DFT results

## La$_2$NTe (P4/nmm)
r2SCAN+rVV10 results
compression modulus: 64 GPa

## HfPd$_{12}$Sn$_3$ (P4/mmm)
r²SCAN results
Fermi-level density of states: 0.20 per eV per atom

## AlPt$_2$In (Pmm2)
HISS results
calculated band gap E$_g$: 0.00 eV

## ZnBr2 (I41/acd), interstitial Zn
HSE results
remark: further charges may be stable
(+2/+1) charge transition level above the VBM: 2.50 eV
(+2/+1) charge transition level below the CBM: 2.01 eV
(+1/0) charge transition level above the VBM: 2.72 eV
(+1/0) charge transition level below the CBM: 1.79 eV

## Dy$_3$InC (Pm$\bar{3}$m)
r²SCAN results
mean atomic volume: 23.6 Å³/atom

## Zr3SiO8 (I-42m), neutral Si vacancy, Si-rich
r²SCAN results
ΔE$_f$: 12.87 eV

## Y$_6$PbGe$_3$Si$_4$ (P1)
HSE results
D(E) averaged from about 0.4 eV below to about 0.4 eV above E$_F$: 0.329 states/eV per atom

## Nb$_3$C$_2$ (Cmcm)
LDA results
D(E) averaged from about 0.2 eV below to about 0.2 eV above E$_F$: 0.400 states/eV per atom

## In$_3$O$_4$ (Fd$\bar{3}$m)
HSE results
density ρ: 6.86 g/cm3
energy relative to competing phases: 137 meV/atom

## Na$_7$O$_2$At$_3$ (I4/mmm)
r²SCAN results
electron effective mass: 0.24 m₀

## Ba$_6$As$_2$IBr$_3$ (C2/m)
r2SCAN+rVV10 results
E$_{form}$: -1.84 eV/atom

## Lu$_2$MgS$_4$ (Fd$\bar{3}$m)
r2SCAN with the gap of HSE06, with independent particles results
k$_{film}$(532 nm): 0.00
index of refraction of the film at 532 nm: 2.39

## Ti$_3$Pt$_3$Ge$_2$C (I$\bar{4}$m2)
LDA results
E$_{form}$: -0.40 eV/atom

## AgSn$_4$Se$_5$ (I4/m)
r2SCAN+rVV10 results
L*: 82
a* coordinate in CIELAB color space: -1
CIELAB yellow-blue coordinate b*: 1
CIELAB chroma: 1

## Ir on top of ZnSe(001)
r²SCAN results
interfacial energy: 1.86 J m-2

## SrCoO$_3$ (strontium cobaltite) (C2/c)
r2SCAN+U results
hull distance: 7 meV/atom
density ρ: 5.34 g/cm3
measured: SrCoO3 (perovskite, Pm-3m): density = 5.605 g/cm³ (from unit-cell volume)

## Pt$_3$B$_2$ (R$\bar{3}$c)
HISS+SOC results
calculated band gap E$_g$: 0.00 eV

## MgSb2Te4 (R-3m), holes
HSE06 + SOC results
maximum PF/τ at 300 K: 6.9 ×10¹⁰ W/(m K² s)
maximum PF/τ at 600 K: 28 ×10¹⁰ W/(m K² s)
maximum PF/τ at 900 K: 54 ×10¹⁰ W/(m K² s)

## cubic Laves phase lanthanum dialuminide (Fd$\bar{3}$m)
HSE results
elastic stiffness constant C$_{33}$: 151 GPa
elastic stiffness constant C$_{44}$: 43.2 GPa
elastic stiffness constant C$_{66}$: 43.2 GPa

## BaPt$_5$ (P6/mmm), (11$\bar{2}$0) face
r²SCAN results
work function Φ: 4.23 eV

## La$_3$NiAlS$_7$ (P6$_3$), at 300 K
r²SCAN results
lattice heat conductivity: 1.8 W/m·K
κ$_L$ (isotopically pure): 1.8 W/m·K
phonon thermal conductivity for a grain size of 100 nm: 1.2 W/m·K
lattice thermal diffusivity α$_L$: 1.1 mm²/s
C$_V$ per unit volume: 1.66 MJ/(m³ K)
C$_v$-weighted anharmonic phonon linewidth as % of frequency: 2.3

## Mn$_2$IrN (P$\bar{6}$m2)
r²SCAN results
density ρ: 11.6 g/cm3

## LaMg$_3$Ag$_2$ (C2/m)
r²SCAN results
absorption cross section per unit volume of a small sphere in water from 400 to 700 nm: 25 μm²/μm³
absorption cross section per unit volume of a small sphere in water from 700 to 1350 nm: 4.4 μm²/μm³

## Co$_2$Ta$_9$S$_6$ (P$\bar{6}$2m), neutral Ta vacancy ($\mathrm{V_{Ta}}$), site 6k at 0.2 0.74 0.5, Ta-rich
r²SCAN results
ΔE$_f$ without atomic relaxation: 3.02 eV
total magnetic moment change ΔM: 0.0 Bohr magnetons